{"formula": "Ni3Pt", "sg": "I4/mmm, no. 139", "xc": "MACE-MPA-0 (machine-learned potential)", "volume of the unit cell (Z = 2) [Å³]": 97.79, "volume per atom [Å³]": 12.22}
{"formula": "Li2MgSiS4", "sg": "I-4, no. 82", "xc": "DFT (PBEsol)", "volume of the unit cell [Å³]": 320.1, "number of atoms in the cell": 16, "volume per atom [Å³]": 20.00}
{"formula": "LiMnF4", "sg": "P21/c", "xc": "DFT (PBEsol)", "volume of the unit cell (Z = 2) [Å³]": 131.9}
{"formula": "Tl2Te5", "sg": "I4/m, no. 87", "xc": "PBE+D3(BJ)", "volume of the unit cell [Å³]": 485.4, "number of atoms in the cell": 14, "volume per atom [Å³]": 34.67}
{"formula": "chalcopyrite CuGaTe2", "sg": "I-42d", "xc": "optB88-vdW", "volume of the unit cell [Å³]": 462.7, "number of atoms in the cell": 16, "volume per atom [Å³]": 28.92}
{"formula": "AgCu3Al2", "sg": "Cmmm", "xc": "SevenNet-0 (machine-learned potential)", "volume of the unit cell [Å³]": 165.2, "number of atoms in the cell": 12}
{"formula": "K2Te2", "sg": "P-62m, no. 189", "xc": "r²SCAN+rVV10", "volume of the unit cell [Å³]": 502.2, "number of atoms in the cell": 12}
{"formula": "In6Se7", "sg": "P21/m, no. 11", "xc": "DFT (PBEsol)", "volume of the unit cell (Z = 2) [Å³]": 658.5, "volume per atom [Å³]": 25.33}
{"formula": "Mo2Pd3", "sg": "I4/mmm", "xc": "MACE-MPA-0 (machine-learned potential)", "volume of the unit cell (10 atoms) [Å³]": 153.3}
{"formula": "Zr3SiO8", "sg": "I-42m, no. 121", "xc": "vdW-DF2", "volume of the unit cell (Z = 2) [Å³]": 275.4}
{"formula": "Sn3Pb2Si3", "sg": "P3m1, no. 156", "xc": "DFT (r2SCAN)", "volume of the unit cell (8 atoms) [Å³]": 243.6}
{"formula": "SrCa4Mg", "sg": "P4/mmm", "xc": "WC", "volume of the unit cell (Z = 1) [Å³]": 235.0}